Computed values

With r2SCAN, we obtain for VAlO₄ (#12) (temperature: 600 K) an ω at 50% κph accumulation (100 nm grains) of 132 1/cm and an ω at 90% κph accumulation (100 nm grains) of 466 1/cm.
Calculations on C₂₀H₂₈N₈Na₂NiO₆ (#2) with r2SCAN+rVV10 yield a calculated lowest direct bandgap of 3.02 eV.
With r2SCAN + SOC, we obtain for Ag8SF6 (R-3) (remark: The undoped crystal's own electrons and holes change the coefficient by 10 μV/K or more up to 10¹⁸ per cm³ at 300 K, up to 10²⁰ at 600 K and up to 10²⁰ at 900 K, and the second set's often at heavier doping and lower temperature too. Those values, of which some even have their sign reversed, hang on the gap, and on giving electrons and holes the same relaxation time. r2SCAN usually makes a gap too narrow. HSE06 gives these bands a gap of 1.08 eV) a 300 K intrinsic carrier concentration of 8.3e+16 per cm³, a 600 K intrinsic carrier concentration of 5.2e+18 per cm³ and a 900 K intrinsic carrier concentration of 2.6e+19 per cm³.
With r2SCAN, we obtain for Ru₂YbO₆ (#162) an electron DOS mass mde of 7.4 m_e, a NC (300 K) of 5e+20 per cm³, a spacing of the two lowest conduction bands in the spin channel of the CBM of 0.22 eV, an effective mass (holes) of 7.1 m_e, a hole DOS mass mdh of 9.0 m_e and an effective DOS Nv (T = 300 K) of 6.8e+20 per cm³.
With r2SCAN+rVV10, we obtain for KTmSnCl6 (P312) a principal EFG component Vzz at the Cl site of -5.03 ×10²¹ V/m², an EFG asymmetry (Cl) of 0.57, a Cl NQCC (absolute value) of 9.93 MHz and a highest ν_NQR(Cl) of 5.23 MHz.
Calculations on the MgF₂(110)/Si(110) heterointerface with r2SCAN+rVV10 with HSE06 band edges yield a VBM of the film relative to the substrate of -6.03 eV and a CBM of the film relative to the substrate of 2.49 eV.
Calculations on orthorhombic Co₂P with r2SCAN yield a C44 of 117 GPa, a C55 of 78.1 GPa and a C66 of 98.3 GPa.
Calculations on MoCaSrBaO₆ (#216) with r2SCAN yield a principal EFG component Vzz at the Ba site of 0.00 ×10²¹ V/m², a principal EFG component Vzz at the Sr site of 0.00 ×10²¹ V/m², a principal EFG component Vzz at the Ca site of 0.00 ×10²¹ V/m², a principal EFG component Vzz at the Mo site of 0.00 ×10²¹ V/m², a principal EFG component Vzz at the O site of -0.98 ×10²¹ V/m² and an EFG asymmetry (O) of 0.63.
With r2SCAN+rVV10, we obtain for CH₈N₃O₃P (#4) a conduction-band effective mass of 4.80 m_e.
Calculations on Cd4SnS3Se2 (Imm2) (on the lattice of Pb4SnS3Se2) with r2SCAN yield a lowest q = 0 optical phonon frequency ν_opt (minus sign if imaginary) of -137.6 1/cm.
With HSE06+D3, we obtain for Ga₁₂PoS₁₁ (#150) a net spin moment of 0.0 Bohr magnetons per atom.
With r2SCAN+rVV10, we obtain for PdYBaSe₃ (#11) a CIELAB lightness L* of 56, an a* of 2, a b* of -5 and a CIE 1976 a,b chroma of 5.
Calculations on V₁₀Si₆B (#162) with r2SCAN yield a rigidity modulus of 147 GPa, a Young modulus of 358 GPa, a Poisson's coefficient ν of 0.22, a ρ_calc of 5.42 g/cm3, a bulk modulus of 213 GPa and a universal anisotropic index of 0.10.
With r2SCAN, we obtain for SnTaTi₆ (#38) a n(Sn 5p) per atom summed over filled states of 3.3 and a band center ε_5p − EF of occupied Sn states of -3.28 eV.
Calculations on a (011)-oriented PbZr₃N surface (#63) with r2SCAN yield an E_vac − EF of 3.5 eV.
Calculations on Al₂Zn₁₀Ca (#69) with r2SCAN yield a CIELAB lightness L* of 90, an a* of -1, a b* of -1 and a CIE 1976 a,b chroma of 1.
Calculations on Ca3STe2 (P-3m1) with SCAN+rVV10 yield a calculated bandgap energy of 1.8 eV.
With r2SCAN, we obtain for LiEuBO3 (C2/m) a PDOS(EF) of europium 5d orbitals per eV per atom of Eu of 0.004, a PDOS(EF) of europium 4f orbitals per eV per atom of Eu of 0.16, a PDOS(EF) of boron 2p orbitals per eV per atom of B of 0.00 and a PDOS(EF) of oxygen 2p orbitals per eV per atom of O of 0.002.
With HSE06, we obtain for a (1110)-oriented Zn₂HgMg₂Se₅ surface (#119) (top layer Zn2HgMg2Se5, then Zn2HgMg2Se5, from the bulk band edges) an E_vac − E_VBM of 6.1 eV.
Calculations on Sr3In4Ge4 (Immm) with r2SCAN yield a n(Ge 4p) per atom summed over filled states of 3.2 and a band center ε_4p − EF of occupied Ge states of -2.67 eV.
With r2SCAN, we obtain for Mg2HfNb3N6 (C2/m) a reflectance at 450 nm of 30 %, a reflectance at 550 nm of 44 %, a reflectance at 633 nm of 51 % and a reflectance at 650 nm of 52 %.
With r2SCAN, we obtain for ZnSiS₃ (#148) a ρ_calc of 3.398 g/cm3, an average nearest-neighbour interatomic distance of 2.266 angstrom, a lattice parameter along the a axis of 5.969 angstrom, a c-axis length of 18.02 angstrom and an average S-site bond length (3 nearest neighbors) of 2.295 angstrom.
With r2SCAN+D4, we obtain for GaAlIn₂N₂Sb₂ (#6) a formation energy of -0.1 eV atom⁻¹.
Calculations on PtHf₂ (#139) with r2SCAN yield a rigidity modulus of 66.1 GPa, a Young modulus of 174 GPa, a Poisson's coefficient ν of 0.32, a ρ_calc of 15.9 g/cm3, a bulk modulus of 158 GPa and a universal anisotropic index of 0.71.
With r2SCAN, we obtain for amorphous W₆₄Nb₃₆ (at.%) (remark: a learned potential made the glass) a volumetric mass density of 14.551 g/cm3, a mean coordination number ⟨r⟩ of 12.83, an average bond length of 2.941 angstrom and a formation energy of 0.327 eV atom⁻¹.
Calculations on MoNbGe₂ (#156) with PET-OMat-S (machine-learned potential) yield a lowest q = 0 optical phonon frequency ν_opt (minus sign if imaginary) of 83.25 1/cm.
Calculations on Cu(111) on CaO(110) with r2SCAN+rVV10 with HSE06 band edges yield an n-type barrier height of 2.20 eV.
With r2SCAN, we obtain for VAg₂TlS₄ (#121) a conduction-band effective mass of 0.41 m_e.
With r2SCAN, we obtain for YPmNa₂S₄ (#10) (remark: 4f levels left out) an energy above the convex hull of 4 meV per atom and a ρ_calc of 3.62 g/cm3.
With r2SCAN, we obtain for BaGaB₄O₈(OH)·H₂O (#2) an electron DOS mass mde of 0.55 m_e, a NC (300 K) of 1e+19 per cm³, an energy distance from the lowest conduction band to the next of 1.48 eV, an effective mass (holes) of 8.4 m_e, a hole DOS mass mdh of 8.9 m_e and an effective DOS Nv (T = 300 K) of 6.7e+20 per cm³.
Calculations on Ga₄Ti₂Er (#139) with r2SCAN yield a rigidity modulus of 64.4 GPa, a Young modulus of 160 GPa, a Poisson's coefficient ν of 0.24, a ρ_calc of 7.37 g/cm3, a bulk modulus of 104 GPa and a universal anisotropic index of 0.37. When it is measured, the density is 7.32 g/cm³ (YbMo2Al4 type, X-ray density, powder diffraction).
With r2SCAN, we obtain for Al₈Fe₄Yb (#139) an ε′(633 nm) of 1.2 and an imaginary part of the dielectric function at 633 nm of 15.